First-principles data

barium scandium bismuth sulfide BaSc2Bi2S (P4/mmm, no. 123), (100)-oriented surface, terminated by a half-occupied layer of BaScS, with ScBi2 beneath
functional: r²SCAN+rVV10
outer atoms move out from slab middle (Ba): -0.58 Å
outer atoms move out from slab middle (Sc): -0.47 Å
outer atoms move out from slab middle (S): 0.04 Å